Mg2CdZnTe2O2 (Pm, No. 6) was studied in PBEsol, where its cell volume V equals 157.2 Å³, its number of atoms in the cell equals 8 and its volume per atom equals 19.65 Å³.